Calculated properties

With r2SCAN+rVV10, we obtain for cubic KBr(100) on an orthorhombic AlGaN2(010) [wurtzite (10-10)] substrate a W_sep of 0.434 J/m2, a d_min (film–substrate) of 2.68 Å and an interface dipole of -1.67 eV. Calculations on PbFCl-type NdSF(001) on a trigonal Si3N4(10-10) substrate with r2SCAN+rVV10 yield a W_sep of 0.96 J/m2, a d_min (film–substrate) of 2.22 Å and an interface dipole of -0.06 eV. With r2SCAN+rVV10, we obtain for hexagonal WSe2(0001) on a tetragonal CuInSe2(101) substrate a W_sep of 0.221 J/m2, a d_min (film–substrate) of 3.43 Å and an interface dipole of -0.0457 eV. With r2SCAN+rVV10, we obtain for hexagonal MgTe(10-10) on an orthorhombic Si2CN4(100) substrate a W_sep of 0.62 J/m2, a d_min (film–substrate) of 2.10 Å and an interface dipole of 1.40 eV. Calculations on rhombohedral RbLaSe2(10-14) on a rhombohedral RbNdSe2(10-14) substrate with r2SCAN+rVV10 yield a W_sep of 0.890 J/m2, a d_min (film–substrate) of 3.00 Å and an interface dipole of -0.127 eV. With r2SCAN+rVV10, we obtain for trigonal Ho2O2Se(01-11) on an orthorhombic perovskite GdGaO3(001) substrate a W_sep of 1.24 J/m2, a d_min (film–substrate) of 2.21 Å and an interface dipole of 0.165 eV. With r2SCAN+rVV10, we obtain for Pm-3m VIr3(100) on P4/mbm Mo3B2(100) a W_sep of 5.82 J/m2, a d_min (film–substrate) of 2.08 Å and a work function difference (film minus the substrate) of 0.629 eV. Calculations on R-3m PtCoO2(0001) on I4/mmm Na4OI2(001), fit 2 with r2SCAN+rVV10 (remark: this method failed a lab check: work of separation) yield a W_sep of 1.20 J/m2.